DFT results

At the r2SCAN shifted to the HSE06 gap level, NaSb<sub>3</sub>O<sub>4</sub>Cl<sub>2</sub> [No. 38] shows a refractive index at long wavelengths of 2.21, an electronic permittivity of 4.87, a refractive index at 589 nm of 2.30, a birefringence at long wavelengths of 0.143, a birefringence at 589 nm of 0.157 and a Abbe number of 17.

According to GW (G0W0@r2SCAN), KBiO2 [C2/c] (start: r²SCAN) has a theoretical band gap of 3.64 eV.

At the DFT-r2SCAN level, Sr2Pt4Zn3Ge [P-4m2] shows an elastic constant (C11) of 136 GPa, an elastic constant (C12) of 65.5 GPa, an elastic constant (C13) of 99.5 GPa, an elastic constant (C33) of 139 GPa, an elastic constant (C44) of 33.4 GPa and an elastic constant (C66) of 12.9 GPa.

According to r2SCAN+U+rVV10, Rb<sub>3</sub>K<sub>3</sub>FeBr<sub>8</sub> [No. 12] has a magnetisation of 0.082 T.

According to DFT-r2SCAN, the beta-niobyl phosphate(100) surface [No. 62] has a surface energy of 0.91 J/m².

According to DFT-r2SCAN, AcAgHg<sub>2</sub>F<sub>8</sub> [No. 119] has an electrons per atom (filled shells, Ac 5f) of 0.4, a band centre from the valence band top (filled shells, Ac 5f) of -3.91 eV, an electrons per atom (filled shells, F 2p) of 5.6 and a band centre from the valence band top (filled shells, F 2p) of -3.58 eV.

According to DFT-PBEsol, La2MnZnAs2S2 [P-4m2] (-0.5% biaxial strain in the (100) plane) has a largest spin moment on one atom of 3.634 μB, an energy relative to the unstrained cell of 0.332 meV/atom and a mean in-plane stress, positive in tension of -0.361 GPa.

At the r2SCAN+rVV10 level, K<sub>2</sub>TlTe<sub>2</sub> [No. 72] shows a band centre from the Fermi level (filled shells, Te 5s) of -10.59 eV, an electrons per atom (filled shells, Te 5p) of 4.8 and a band centre from the Fermi level (filled shells, Te 5p) of -1.91 eV.

At the r2SCAN + SOC level, PbReO<sub>4</sub>F [No. 12] shows a valence spin splitting of 0.00 meV, a valence spin splitting coefficient α of 0.00 eV Å, a conduction spin splitting of 0.00 meV and a conduction spin splitting coefficient α of 0.00 eV Å.

According to DFT-r2SCAN, TaZnGaAl [No. 119] has an elastic constant (C11) of 231 GPa, an elastic constant (C12) of 132 GPa, an elastic constant (C13) of 69.9 GPa, an elastic constant (C33) of 245 GPa, an elastic constant (C44) of 98.1 GPa and an elastic constant (C66) of 152 GPa.

At the DFT-r2SCAN level, MnFe2Sn3 [Cmmm] shows a net moment of 1.26 μB per atom.

According to DFT-r2SCAN, Hf<sub>6</sub>CO [No. 163] has a states at Fermi level with spin-orbit coupling of 0.23 per eV per atom and a cohesive energy with spin-orbit coupling of 6.82 eV/atom.

At the r2SCAN+rVV10 level, melt-quenched amorphous Si<sub>0.77</sub>La<sub>0.23</sub>O<sub>1.89</sub> (remark: a learned potential made the glass) shows a harmonic heat capacity (500 K) of 0.697 J/(g K) and a harmonic heat capacity (600 K) of 0.737 J/(g K).

According to DFT-r2SCAN, MAB phase Mo<sub>2</sub>AlB<sub>2</sub> has a mean Bader charge (Mo) of 0.11 e, a mean Bader charge (Al) of 1.71 e and a mean Bader charge (B) of -0.97 e.

At the DFT-r2SCAN level, ScRh<sub>3</sub>C [No. 221] shows a volume of 13.5 Å³ per atom.

According to WC, CaRhP [No. 187] (remark: doubtful) has a density of states within about 0.2 eV of the Fermi level of 0.719 states/eV per atom.

At the r2SCAN on a learned potential's paths level, Mg migration by the interstitial mechanism in MgP4 [P21/c] (charge: 2, path: the easiest) shows a migration barrier of 0.61 eV.

According to DFT-r2SCAN, CaYNiGa<sub>3</sub> [No. 59] has a density of 5.40 g/cm³, an energy above competing phases of 15 meV/atom, a cohesive energy of 3.86 eV/atom and a states at Fermi level of 0.54 per eV per atom.

At the DFT-r2SCAN level, Ni3IrGe2 [Pmc21] shows a bulk modulus of 211 GPa.

According to PET-OMat-S (machine-learned potential), ScPtCd [No. 107] has a lowest optical phonon at the zone centre (negative if imaginary) of 96.26 cm⁻¹.

According to r2SCAN with HSE06 band edges, Mg2Y on β-Ga2O3(001) (remark: this method failed its lab check) has an electron barrier of -0.15 eV and a hole barrier of 4.34 eV.

According to r2SCAN+rVV10, CsRbSr<sub>2</sub>Bi<sub>2</sub> [No. 99] has an energy above hull of 15 meV/atom, a cohesive energy of 2.65 eV/atom, a density of 4.67 g/cm³ and a formation energy with spin-orbit coupling of -0.865 eV/atom.

At the HSE06 + SOC level, conduction electrons in BaCaMgSb2 [Cmc2_1, no. 36] shows a Seebeck coefficient at 600 K (doping 1e+18 per cm³) of -464 μV/K, a Seebeck coefficient at 600 K (doping 1e+19 per cm³) of -271 μV/K and a Seebeck coefficient at 600 K (doping 1e+20 per cm³) of -108 μV/K.

According to DD-RSH-CAM, Se vacancy in 3R-MoSe2 [R3m] (site 3a at 0 0 0.42) has a transition level above valence band (0/-1) of 0.73 eV, a transition level below conduction band (0/-1) of 0.65 eV, a transition level above valence band (-1/-2) of 1.17 eV and a transition level below conduction band (-1/-2) of 0.20 eV.

According to DFT-r2SCAN, YRhSn<sub>3</sub> [No. 107] has a mean Bader charge (Y) of 1.68 e, a mean Bader charge (Rh) of -1.15 e and a mean Bader charge (Sn) of -0.18 e.

According to DFT-r2SCAN, HfNb<sub>3</sub>Al<sub>2</sub>C<sub>2</sub> [No. 156] has a plasma frequency of 3.53 eV, a rms Fermi velocity of 4.39 ×10⁵ m/s, a resistivity times mean free path of 19.6 ×10⁻¹⁶ Ω m², a lowest plasma frequency of 2.07 eV, a highest plasma frequency of 4.06 eV and a resistivity times mean free path along best axis of 15.4 ×10⁻¹⁶ Ω m².

At the DFT-r2SCAN level, CaPtTeO6 [P-31c] shows a shear modulus of 56.2 GPa, a Young's modulus of 145 GPa, a Poisson ratio of 0.29, a density of 6.48 g/cm³, a hydrostatic bulk modulus of 102 GPa and a universal anisotropy index of 0.70.

According to r2SCAN+U+rVV10, the monoclinic zinc molybdate(111) surface has a surface energy of 0.84 J/m².

According to r2SCAN+rVV10, Ba<sub>2</sub>Au<sub>4</sub>SnSb<sub>3</sub> [No. 115] has a density of 9.80 g/cm³.

According to r2SCAN+rVV10, tetragonal AlGaAs<sub>2</sub> (100) [zincblende (110)]/cubic AlP (110) (remark: not checked against measurements) has a valence offset (film less substrate) of 0.84 eV and a conduction offset (film less substrate) of 0.33 eV.

According to DFT-r2SCAN, lithium pyrosilicate [No. 113] has a field gradient Vzz (Si) of 3.54 ×10²¹ V/m² and a field gradient's asymmetry (Si) of 0.17.

At the DFT-PBEsol level, Cd3Mg5S6Se2 [P3m1] shows a lowest optical phonon at the zone centre (negative if imaginary) of 22.32 cm⁻¹.